r2SCAN+rVV10 run on Sn5Se6 (C2/m) finished: lattice vibrational free energy at 50 K = 16 meV/atom, lattice vibrational free energy at 100 K = 8 meV/atom, lattice vibrational free energy at 200 K = -22 meV/atom, lattice vibrational free energy at 298 K = -65 meV/atom, lattice vibrational free energy at 600 K = -240 meV/atom, lattice vibrational free energy at 1000 K = -532 meV/atom